[GFN1-xTB (tight binding)] tetragonal beryllium selenide (space group P42/mnm), +2% strain applied along the [001] axis: lowest optical phonon at the zone centre (negative if imaginary) = 56.33 cm⁻¹
[GGA-PBEsol] cubic Sr2ZrRuO6 (space group Fm-3m): lowest optical phonon at the zone centre (negative if imaginary) = -125.9 cm⁻¹
[DFT-LDA] orthorhombic SiGe5 (space group Imm2): lowest optical phonon at the zone centre (negative if imaginary) = 82.93 cm⁻¹
[PET-OMat-S (machine-learned potential)] cubic AcSCl (space group F-43m), +1% isotropic strain within the (111) plane: lowest optical phonon at the zone centre (negative if imaginary) = 138.4 cm⁻¹
[DFT-LDA] BaBi2S4 (space group R-3m): lowest optical phonon at the zone centre (negative if imaginary) = 34.66 cm⁻¹
[PET-OMat-S (machine-learned potential)] tetragonal VIr2Zn (space group P4/mmm), -2% isotropic strain within the (001) plane: lowest optical phonon at the zone centre (negative if imaginary) = 79.13 cm⁻¹
[GGA-PBEsol] L12 AlCu3 (space group Pm-3m): lowest optical phonon at the zone centre (negative if imaginary) = 166.1 cm⁻¹
[PET-MAD-S 1.6 (machine-learned potential)] tetragonal CaAg2Ge2 (space group I4/mmm), +1% strain applied along the [110] axis: lowest optical phonon at the zone centre (negative if imaginary) = 58.76 cm⁻¹
[r²SCAN] InNbO4 (space group P2/c), at 4 GPa: lowest optical phonon at the zone centre (negative if imaginary) = 122.2 cm⁻¹
[HISS] cubic Tl4AsBi3 (space group P-43m): lowest optical phonon at the zone centre (negative if imaginary) = 13.63 cm⁻¹
[PET-OMAD-S (machine-learned potential)] orthorhombic niobium (space group Fddd), under biaxial strain of +1.5% in the (010) plane, other dimensions fixed: lowest optical phonon at the zone centre (negative if imaginary) = 32.63 cm⁻¹
[PET-MAD-S 1.6 (machine-learned potential)] monoclinic Cd3Zn2STe4 (space group Cm): lowest optical phonon at the zone centre (negative if imaginary) = 31.01 cm⁻¹
[r²SCAN] orthorhombic IrPt (space group Pmma): lowest optical phonon at the zone centre (negative if imaginary) = 56.95 cm⁻¹
[HSE] TiRh2 (space group Cmmm): lowest optical phonon at the zone centre (negative if imaginary) = 92.99 cm⁻¹
[GGA-PBEsol] cubic Ba2OsInO6 (space group Fm-3m) (remark: not the ground state): lowest optical phonon at the zone centre (negative if imaginary) = -58.67 cm⁻¹
[HSE] cubic ZrAu2Ga (space group Fm-3m): lowest optical phonon at the zone centre (negative if imaginary) = 85.61 cm⁻¹
[GGA-PBEsol] trigonal HfSn2O6 (space group P-31m), -1.2% strain applied along the [0001] axis: lowest optical phonon at the zone centre (negative if imaginary) = 96.81 cm⁻¹, mean electronic relative permittivity = 4.681, long-wavelength refractive index (mean over directions) = 2.164, birefringence (extraordinary less ordinary index) = -0.081
[MACE-MPA-0 (machine-learned potential)] monoclinic Al4NPBi2 (space group Pm) (remark: doubtful: it relaxed to a cell whose proportions differ from the given one's by over 8%): lowest optical phonon at the zone centre (negative if imaginary) = 36.05 cm⁻¹
[PET-MAD-S 1.6+D3(BJ) (machine-learned potential)] monoclinic As4Se4Br3Cl (space group Cm): lowest optical phonon at the zone centre (negative if imaginary) = 24.94 cm⁻¹
[GGA-PBEsol] trigonal Sc3PtZn2 (space group P-3m1): lowest optical phonon at the zone centre (negative if imaginary) = 65.91 cm⁻¹, resistivity from phonons at 300 K (in the basal plane) = 40.70 μΩ cm, resistivity from phonons at 300 K (along c) = 62.23 μΩ cm, electron-phonon coupling constant λ = 0.532, electrons' mean free path at 300 K = 3.130 nm
[SevenNet-0 (machine-learned potential)] tetragonal AgAcPH (space group P4/nmm): lowest optical phonon at the zone centre (negative if imaginary) = 56.54 cm⁻¹
[r²SCAN] orthorhombic CdZn5S6 (space group Pmm2): lowest optical phonon at the zone centre (negative if imaginary) = 49.21 cm⁻¹, mean lattice thermal conductivity at 300 K = 14.23 W/(m K), mean lattice thermal conductivity at 300 K with a single isotope of each element = 15.06 W/(m K)
[MACE-MPA-0 (machine-learned potential)] monoclinic Zr5V (space group C2/m): lowest optical phonon at the zone centre (negative if imaginary) = 40.23 cm⁻¹
[GGA-PBEsol] Cd4ZnSeTe4 (space group I-4m2): lowest optical phonon at the zone centre (negative if imaginary) = 29.28 cm⁻¹